DFT results

Crystal	Symmetry	Theory	Result
KBaHg6	P-6m2	DFT (r2SCAN)	states at the Fermi level per eV per atom of its element (Ba 5d) 1.01; states at the Fermi level per eV per atom of its element (Hg 5d) 0.006
Sc2ZrRu3	P4/mmm	DFT (r2SCAN)	states at the Fermi level per eV per atom of its element (Sc 3d) 0.33; states at the Fermi level per eV per atom of its element (Zr 4d) 0.35; states at the Fermi level per eV per atom of its element (Ru 4d) 0.36
orthorhombic SrAg5Ga2	Immm	DFT (r2SCAN)	states at the Fermi level per eV per atom of its element (Sr 4d) 0.54; states at the Fermi level per eV per atom of its element (Ag 4d) 0.064; states at the Fermi level per eV per atom of its element (Ga 4s) 0.062; states at the Fermi level per eV per atom of its element (Ga 4p) 0.73
monoclinic Rh3Se2	C2/c	DFT (r2SCAN)	states at the Fermi level per eV per atom of its element (Rh 4d) 0.86; states at the Fermi level per eV per atom of its element (Se 4p) 0.25
tetragonal TlCrBr2F	P4/mmm	r2SCAN+U+rVV10	states at the Fermi level per eV per atom of its element (Tl 6s) 0.001; states at the Fermi level per eV per atom of its element (Tl 6p) 0.001; states at the Fermi level per eV per atom of its element (Cr 3d) 0.26; states at the Fermi level per eV per atom of its element (Br 4p) 0.047; states at the Fermi level per eV per atom of its element (F 2p) 0.006
beta-Ta2H	-	DFT (r2SCAN)	states at the Fermi level per eV per atom of its element (Ta 5d) 0.65; states at the Fermi level per eV per atom of its element (H 1s) 0.007
monoclinic Hf2ZrNiPd3As4	Pm	DFT (r2SCAN)	states at the Fermi level per eV per atom of its element (Hf 5d) 0.15; states at the Fermi level per eV per atom of its element (Zr 4d) 0.12; states at the Fermi level per eV per atom of its element (Ni 3d) 0.13; states at the Fermi level per eV per atom of its element (Pd 4d) 0.052; states at the Fermi level per eV per atom of its element (As 4s) 0.003; states at the Fermi level per eV per atom of its element (As 4p) 0.053
tetragonal Hf3Rh2C2	I4/mmm	DFT (r2SCAN)	states at the Fermi level per eV per atom of its element (Hf 5d) 0.18; states at the Fermi level per eV per atom of its element (Rh 4d) 0.21; states at the Fermi level per eV per atom of its element (C 2p) 0.12
monoclinic Ti4NSe5	C2/m	DFT (r2SCAN)	states at the Fermi level per eV per atom of its element (Ti 3d) 0.87; states at the Fermi level per eV per atom of its element (N 2p) 0.038; states at the Fermi level per eV per atom of its element (Se 4p) 0.23
TbAl2Si2	P-3m1	DFT (r2SCAN)	states at the Fermi level per eV per atom of its element (Tb 5d) 0.70; states at the Fermi level per eV per atom of its element (Al 3p) 0.13; states at the Fermi level per eV per atom of its element (Si 3p) 0.11
rhombohedral Y8Ge3BiTe4	R-3m	r2SCAN+rVV10	states at the Fermi level per eV per atom of its element (Te 5p) 0.038
tetragonal MgHfZrIn	P4/nmm	DFT (r2SCAN)	states at the Fermi level per eV per atom of its element (Hf 5d) 0.54; states at the Fermi level per eV per atom of its element (Zr 4d) 1.36; states at the Fermi level per eV per atom of its element (In 5s) 0.034; states at the Fermi level per eV per atom of its element (In 5p) 0.24
Y2CoGe4	Amm2	DFT (r2SCAN)	states at the Fermi level per eV per atom of its element (Y 4d) 0.42; states at the Fermi level per eV per atom of its element (Co 3d) 0.98; states at the Fermi level per eV per atom of its element (Ge 4s) 0.040; states at the Fermi level per eV per atom of its element (Ge 4p) 0.25
hexagonal DyAgPb	P6_3mc	DFT (r2SCAN)	states at the Fermi level per eV per atom of its element (Dy 5d) 0.24; states at the Fermi level per eV per atom of its element (Ag 4d) 0.022; states at the Fermi level per eV per atom of its element (Pb 6s) 0.004; states at the Fermi level per eV per atom of its element (Pb 6p) 0.077
YMgRh4Sb2	R-3m	DFT (r2SCAN)	states at the Fermi level per eV per atom of its element (Y 4d) 0.68; states at the Fermi level per eV per atom of its element (Rh 4d) 0.56; states at the Fermi level per eV per atom of its element (Sb 5s) 0.028; states at the Fermi level per eV per atom of its element (Sb 5p) 0.32
orthorhombic MnPtSi	Pnma	DFT (r2SCAN)	states at the Fermi level per eV per atom of its element (Mn 3d) 0.48; states at the Fermi level per eV per atom of its element (Pt 5d) 0.24; states at the Fermi level per eV per atom of its element (Si 3p) 0.27